Computed values

Formula & Symmetry & Functional & Remark & Result \\
\hline
Cl$_8$Ge$_2$MnNa & P$\bar{1}$, no. 2 & r2SCAN+U+rVV10 & - & convex hull distance ΔE$_{hull}$ 129 meV per atom; mass density 2.79 g/cm³ \\
Ti8NbVCo2 & I4/mmm & PET-OMat-S (machine-learned potential) & doubtful: it relaxed to a cell whose proportions differ from the given one's by over 8% & formation energy per atom -0.08 eV/atom \\